Simulation summary

Task: estimate the DFT-r2SCAN result for Ga4PAs2Sb (space group P3m1).
Answer: volume of the unit cell (8 atoms) 188.5 Å³

Q: What does DFT-r2SCAN give for tetragonal Ag$_2$UGe$_2$ (space group I4/mmm)?
A: The volume of the unit cell (10 atoms) is 199.8 Å³.

Task: estimate the DFT-r2SCAN result for CuCo3S4 (space group I-42m).
Answer: volume of the unit cell 277.8 Å³ and number of formula units Z 2

Task: estimate the PET-MAD-S 1.6 (machine-learned potential) result for MgLuCuP2 (space group P3m1).
Answer: volume of the unit cell 91.85 Å³ and number of atoms in the cell 5

Q: What does r2SCAN-L give for rhombohedral La$_8$As$_5$S$_3$ (space group R-3m)?
A: The volume of the unit cell (hexagonal axes) is 1339 Å³ and the number of atoms in the cell is 48.

Task: estimate the r2SCAN+U+rVV10 result for tetragonal Fe$_2$LiNaCl$_8$ (space group I-4m2).
Answer: volume of the unit cell 606.2 Å³ and number of formula units Z 2

Q: What does r2SCAN+SOC give for tetragonal ZnAgBa$_4$ (space group P4/mmm)?
A: The volume of the unit cell (6 atoms) is 263.8 Å³.

Q: What does r2SCAN+U give for FeAlO3 (space group R-3)?
A: The volume of the unit cell (hexagonal axes) is 281.4 Å³ and the number of atoms in the cell is 30.

Q: What does WC give for tetragonal BeCsAs (space group P4/nmm)?
A: The volume of the unit cell is 154.4 Å³, the number of formula units Z is 2 and the volume per atom is 25.73 Å³.

Q: What does DFT-r2SCAN give for tetragonal InRu$_2$LuY$_2$ (space group I4/mmm)?
A: The volume of the unit cell (24 atoms) is 514.5 Å³.

Task: estimate the MS2 result for AlSmO$_3$ perovskite.
Answer: volume of the unit cell 207.0 Å³ and number of atoms in the cell 20

Q: What does DFT-r2SCAN give for hexagonal Al$_3$Hf$_4$ (space group P6/mmm)?
A: The volume of the unit cell is 133.3 Å³ and the number of formula units Z is 1.